Zn4Ta2O9 [P-3c1], element: Zn by r2SCAN, harmonic → upper-to-lower edge frequency ratio of the lowest phonon band gap (r2SCAN, 1 if no gap) 1, zero-point energy (ZPE) calculated with r2SCAN 62.1 meV atom⁻¹, r2SCAN vibrational entropy at 298 K 324 J/(mol K), average vibrational frequency of Zn (r2SCAN) 167 cm⁻¹, ⟨F⟩_Zn (r²SCAN) 133 N/m, r2SCAN rms vibrational amplitude of Zn per Cartesian direction at 0 K 0.0436 Å
tetragonal Pt15Mn4Ti [P4/mmm] by DFT-r2SCAN → formation energy relative to the convex hull 2 meV atom⁻¹, energy of cohesion 5.75 eV/atom, Fermi-level density of states 0.70 per eV per atom, bare electronic specific heat coefficient γ 33.2 mJ/(mol K²), ρ 17.72 g/cc, formation energy with SOC -0.583 eV/atom
monoclinic V5Ta [C2/m] by PBEsol+DMFT → electronic heat capacity coefficient 35.358 mJ/(mol K²)
MnTa2O6 [P42/mnm] by r2SCAN+U → heat capacity at constant volume (50 K) 27.9 J/(mol K), heat capacity at constant volume (100 K) 72.0 J/(mol K), heat capacity at constant volume (200 K) 137.7 J/(mol K), heat capacity at constant volume (298 K) 171.9 J/(mol K), heat capacity at constant volume (600 K) 207.9 J/(mol K), heat capacity at constant volume (1000 K) 217.8 J/(mol K)
tetragonal ordered CuIn0.5Ga0.5S2 [I-4] by DFT-r2SCAN → heat capacity at constant volume (50 K) 27.6 J/(mol K), heat capacity at constant volume (100 K) 54.0 J/(mol K), heat capacity at constant volume (200 K) 81.2 J/(mol K), heat capacity at constant volume (298 K) 90.4 J/(mol K), heat capacity at constant volume (600 K) 97.2 J/(mol K), heat capacity at constant volume (1000 K) 98.8 J/(mol K)
cubic InRh7 [Fm-3m] by DFT-r2SCAN → formation energy relative to the convex hull 30 meV atom⁻¹, energy of cohesion 5.16 eV/atom, Fermi-level density of states 0.92 per eV per atom, bare electronic specific heat coefficient γ 17.44 mJ/(mol K²), ρ 12.08 g/cc
tetragonal Co4Si [I4/m] by PBEsol+DMFT → electronic heat capacity coefficient 28.360 mJ/(mol K²)
AuTi4N2S [P-6m2] by DFT-r2SCAN → formation energy relative to the convex hull 53 meV atom⁻¹, energy of cohesion 5.82 eV/atom, Fermi-level density of states 0.71 per eV per atom, bare electronic specific heat coefficient γ 13.36 mJ/(mol K²), ρ 7.31 g/cc, formation energy with SOC -1.488 eV/atom
monoclinic CsSiP2O7F [P2_1] by DFT-r2SCAN → S_vib(50 K) 25 J/(mol K), S_vib(100 K) 62 J/(mol K), S_vib(200 K) 136 J/(mol K), S_vib(298 K) 202 J/(mol K), S_vib(600 K) 359 J/(mol K), S_vib(1000 K) 497 J/(mol K)
monoclinic AlNi2Sc8 [C2/m] by DFT-r2SCAN → formation energy relative to the convex hull 74 meV atom⁻¹, energy of cohesion 4.33 eV/atom, Fermi-level density of states 0.81 per eV per atom, bare electronic specific heat coefficient γ 21.0 mJ/(mol K²), ρ 3.61 g/cc
tetragonal Pt4Pd3Nb [I4/mmm] by DFT-r2SCAN → formation energy relative to the convex hull 8 meV atom⁻¹, energy of cohesion 5.59 eV/atom, Fermi-level density of states 0.69 per eV per atom, bare electronic specific heat coefficient γ 12.96 mJ/(mol K²), ρ 16.14 g/cc, formation energy with SOC -0.393 eV/atom
tetragonal Ti2Hf2O [P4/mmm], in the unit cell of Hf2Zr2O by PBEsol+DMFT → electronic heat capacity coefficient 11.150 mJ/(mol K²)